Computed values

When Y2Fe2Al in Immm is calculated with DFT-r2SCAN, the principal EFG component Vzz at the Y site is 5.54 ×10²¹ V/m², the asymmetry parameter of the electric field gradient at Y is 0.55, the principal EFG component Vzz at the Fe site is 5.50 ×10²¹ V/m², the asymmetry parameter of the electric field gradient at Fe is 0.91, the principal EFG component Vzz at the Al site is 3.10 ×10²¹ V/m² and the asymmetry parameter of the electric field gradient at Al is 0.24.
We ran DFT-r2SCAN on MgP2O6 in C2/c (no spin) and found that its E_form is -2.6 eV per atom.
When Sr4TeS3 in R-3m is calculated with r²SCAN+rVV10 (remark: without LO-TO splitting), the highest Γ-point phonon frequency is 264 1/cm.
When Zr12Sn3TcO32 in Fmm2 is calculated with DFT-r2SCAN (remark: the magnetic order is undecided), the net magnetization is 0.1 Bohr magnetons per atom.